## Mn1 Te2 Zn1 in Pmmm
DFT (PBEsol) results
conventional cell volume (Z = 1): 89.65 Å³
volume per atom: 22.41 Å³

## P2Se2S in Cm
vdW-DF3-opt2 results
cell volume: 248.2 Å³
number of atoms in the cell: 10

## Sn2Sb2Te5 in P1
PET-MAD-S 1.6 (machine-learned potential) results
volume of the unit cell (Z = 1): 306.5 Å³

## rutile VO2 in P4_2/mnm
PET-OMat-S (machine-learned potential) results
remark: doubtful: it relaxed to a cell whose proportions differ from the given one's by over 8%
cell volume (6 atoms): 61.83 Å³

## As4 Hf3 Ni4 in Pm
r²SCAN+rVV10 results
volume of the conventional unit cell: 171.8 Å³
number of formula units Z: 1

## Hf1 S2 Se2 Ti1 in P2/m
r²SCAN+D3(BJ) results
conventional cell volume: 132.9 Å³
number of formula units Z: 1
volume per atom: 22.15 Å³

## zabuyelite (Li2CO3)
PET-OMat-S (machine-learned potential) results
cell volume V: 243.1 Å³
number of atoms in the cell: 24

## PuTcF7 in P21
r²SCAN+U results
unit cell volume: 283.1 Å³
number of atoms in the cell: 18

## Pt
DFT (PBEsol) results
unit-cell volume: 59.90 Å³
number of atoms in the cell: 4

## Au4 Cu3 in Immm
EAM (force field) results
remark: doubtful: it relaxed to a cell whose proportions differ from the given one's by over 8%
unit cell volume (Z = 2): 207.9 Å³

## C2 Ta1 Zr1 in Pmmm
DFT (PBEsol) results
unit cell volume (Z = 1): 48.86 Å³

## Au2 Sc1 in I4/mmm
vdW-DF results
unit-cell volume: 116.3 Å³
number of atoms in the cell: 6

## Cu1 Mg7 O8 in R-3m
DFT (PBEsol) results
volume of the unit cell (hexagonal axes, Z = 3): 447.9 Å³

## TiVInC in P63mc
DFT (PBEsol) results
unit cell volume (8 atoms): 110.3 Å³

## Sr3ScSb3 in P21/c
r²SCAN+rVV10 results
unit cell volume (Z = 4): 1005 Å³
volume per atom: 35.89 Å³

## C1 S2 V2 in P-3m1
r²SCAN+D3(BJ) results
unit cell volume (Z = 1): 66.85 Å³
volume per atom: 13.37 Å³

## Co3 Zn4 in I4/mmm
DFT (r2SCAN) results
unit cell volume (Z = 2): 173.7 Å³

## Cu2 Gd1 Ge2 in I4/mmm
DFT (PBEsol) results
unit cell volume (Z = 2): 165.2 Å³
volume per atom: 16.52 Å³

## Ba1 Ge2 Sr1 in Pmmn
DFT (r2SCAN) results
volume of the unit cell: 246.6 Å³
number of formula units Z: 2
volume per atom: 30.83 Å³

## Bi2 In2 S1 in R-3m
AM05 results
conventional cell volume (hexagonal axes, Z = 3): 402.5 Å³

## N4 Si1 Zr2 in Imma
DFT (PBEsol) results
unit cell volume (28 atoms): 327.4 Å³

## Ta3Cr3Ga2 in Pmm2
PET-OMat-S (machine-learned potential) results
volume of the conventional unit cell: 120.3 Å³
number of atoms in the cell: 8
volume per atom: 15.04 Å³

## C2 Ga1 Sc4 Zn1 Zr2 in I4/mmm
DFT (r2SCAN) results
unit-cell volume: 358.8 Å³
number of formula units Z: 2

## Au1 Li1 Na2 Te2 in P-6m2
r²SCAN+rVV10 results
cell volume: 151.7 Å³
number of formula units Z: 1